{"formula": "MgSn2O3", "sg": "Pnma, No. 62", "xc": "r2SCAN meta-GGA", "magnetic moment [μB per formula unit]": 0.00}
{"formula": "CrRuSbO7", "sg": "P1", "xc": "r²SCAN+U+rVV10", "remark": "the magnetic order is undecided", "magnetic moment [μB per formula unit]": 0.65}
{"formula": "FeMoO3(AsO4)", "sg": "R3, No. 146", "xc": "r2SCAN meta-GGA", "magnetic moment [μB per formula unit]": 0.00}
{"formula": "VPtS4", "sg": "P2/m, No. 10", "xc": "DFT-LDA", "remark": "another spin order may be lower", "magnetic moment [μB per formula unit]": 1.07}
{"formula": "MnNiSi", "sg": "Pnma, No. 62", "xc": "r2SCAN meta-GGA", "magnetic moment [μB per formula unit]": 3.05}
{"formula": "PaGa3", "sg": "I4/mmm, No. 139", "xc": "r2SCAN meta-GGA", "magnetic moment [μB per formula unit]": 0.00}
{"formula": "VWO4", "sg": "I41md, No. 109", "xc": "r2SCAN meta-GGA", "magnetic moment [μB per formula unit]": 3.0}
{"formula": "Ti5Te8", "sg": "C2/m, No. 12", "xc": "r2SCAN meta-GGA", "magnetic moment [μB per formula unit]": 0.00}
{"formula": "CuInF4", "sg": "Cmmm", "xc": "DFT (PBE)", "magnetic moment [μB per formula unit]": 0.17}
{"formula": "Rb2CuTaS4", "sg": "C2", "xc": "r²SCAN+rVV10", "magnetic moment [μB per formula unit]": 0.00}
{"formula": "MgCd4Te5", "sg": "I-4m2", "xc": "r2SCAN meta-GGA", "magnetic moment [μB per formula unit]": 0.00}
{"formula": "Sc2CoIn", "sg": "P4/mmm, No. 123", "xc": "DFT (PBEsol)", "magnetic moment [μB per formula unit]": 0.64}
{"formula": "Ba3Zr4SnO12", "sg": "R3m", "xc": "r2SCAN meta-GGA", "magnetic moment [μB per formula unit]": 0.00}
{"formula": "Fe4Ni5Ge3", "sg": "I-4m2", "xc": "r2SCAN meta-GGA", "magnetic moment [μB per formula unit]": 12.68}
{"formula": "CoIr", "sg": "P4/mmm, No. 123", "xc": "r2SCAN meta-GGA", "magnetic moment [μB per formula unit]": 0.00}
{"formula": "RbAg3Fe4F12", "sg": "Pm", "xc": "r2SCAN meta-GGA", "magnetic moment [μB per formula unit]": 0.00}
{"formula": "germanium telluride", "sg": "Pnma, No. 62", "xc": "r²SCAN+D4", "magnetic moment [μB per formula unit]": 0.00}
{"formula": "Li2PbTeO6", "sg": "R3, No. 146", "xc": "r²SCAN+rVV10", "magnetic moment [μB per formula unit]": 0.00}
{"formula": "Ca2ScMoO6", "sg": "C2/m, No. 12", "xc": "r²SCAN+U", "magnetic moment [μB per formula unit]": 0.00}
{"formula": "Rb3Ce2InSe6", "sg": "C2/m, No. 12", "xc": "r²SCAN+rVV10", "magnetic moment [μB per formula unit]": 2.00}
{"formula": "LaWBO6", "sg": "P21, No. 4", "xc": "DFT (PBE)", "magnetic moment [μB per formula unit]": 0.00}
{"formula": "MnZn7O8", "sg": "P3m1, No. 156", "xc": "r2SCAN meta-GGA", "remark": "another spin order may be lower", "magnetic moment [μB per formula unit]": 4.99}
{"formula": "lead magnesium tungstate", "sg": "Fm-3m, No. 225", "xc": "r2SCAN meta-GGA", "magnetic moment [μB per formula unit]": 0.00}
{"formula": "MgZn4Se5", "sg": "P3m1, No. 156", "xc": "r2SCAN meta-GGA", "magnetic moment [μB per formula unit]": 0.00}